Calculated properties

## WTaS2Se2 (space group P-6m2)
r2SCAN+D3(BJ) results
unit cell volume: 119.7 Å³
number of formula units Z: 1

## intermetallic Ru2RhCo (space group Pmm2)
PET-OMat-S (machine-learned potential) results
unit cell volume (4 atoms): 52.51 Å³

## Sc3PdC (space group I4/mcm)
r2SCAN results
unit cell volume (20 atoms): 351.3 Å³

## intermetallic K3ScBi2 (space group Ibam)
r2SCAN+rVV10 results
unit cell volume: 981.1 Å³
number of formula units Z: 4
volume per atom: 40.88 Å³

## MnCoPd2 (space group Pmmm)
PBE results
unit cell volume: 56.52 Å³
number of atoms in the cell: 4

## Cd4PbS3Te2 (space group R3m)
SevenNet-0+D3(BJ) (machine-learned potential) results
unit cell volume (hexagonal axes, 30 atoms): 919.3 Å³

## intermetallic MoCoNi2 (space group F-43m)
r2SCAN results
remark: doubtful
unit cell volume: 190.0 Å³
number of atoms in the cell: 16

## LuZr3 (space group Pmm2)
PBEsol results
unit cell volume: 93.67 Å³
number of formula units Z: 1

## intermetallic CaGa (space group Cmcm)
PBE results
unit cell volume: 209.7 Å³
number of formula units Z: 4

## hafnium zirconium indium carbide (Hf3ZrIn2C2) (space group P-3m1)
PET-OMAD-S (machine-learned potential) results
unit cell volume: 278.2 Å³
number of atoms in the cell: 16
volume per atom: 17.39 Å³

## Cd2SiO4 (space group I4/mmm)
PBEsol results
unit cell volume (Z = 2): 145.9 Å³

## indium gallium aluminum phosphide (In2Ga4AlP7) (space group Imm2)
PET-MAD-S 1.6 (machine-learned potential) results
unit cell volume: 609.0 Å³
number of atoms in the cell: 28

## alpha-cristobalite SiO2 (space group P41212)
PBE results
unit cell volume (12 atoms): 162.3 Å³

## CO2 (space group P6422)
PBE results
unit cell volume: 73.84 Å³
number of atoms in the cell: 9

## rock-salt NaBr
PET-OMAD-S+D3(BJ) (machine-learned potential) results
unit cell volume (Z = 4): 196.1 Å³

## AlGa4P3As2 (space group R3m)
PBEsol results
unit cell volume (hexagonal axes): 634.7 Å³
number of formula units Z: 3

## AuNaCO3 (space group Cmmm)
HSE06+D3 results
unit cell volume: 299.8 Å³
number of formula units Z: 4
volume per atom: 12.49 Å³

## barium manganese germanide (BaMn2Ge2) (space group I4/mmm)
r2SCAN results
unit cell volume: 219.4 Å³
number of formula units Z: 2
volume per atom: 21.94 Å³

## CaSnO3 (space group R-3)
r2SCAN+U results
unit cell volume (hexagonal axes): 401.1 Å³
number of formula units Z: 6

## niobium vanadium boride (Nb2V2B3) (space group C2/m)
MACE-MPA-0 (machine-learned potential) results
unit cell volume (14 atoms): 171.0 Å³

## Sn4S3Se5 (space group Cm)
PET-OMAD-S+D3(BJ) (machine-learned potential) results
unit cell volume: 542.3 Å³
number of formula units Z: 2

## L12 PbPt3 (space group Pm-3m)
r2SCANh results
unit cell volume: 67.92 Å³
number of atoms in the cell: 4
volume per atom: 16.98 Å³

## wurtzite CdSe (space group P63mc)
LDA results
unit cell volume (Z = 2): 109.4 Å³

## Ga8Sb7As (space group F-43m)
PET-MAD-S 1.6+D3(BJ) (machine-learned potential) results
unit cell volume: 1770 Å³
number of formula units Z: 4
volume per atom: 27.65 Å³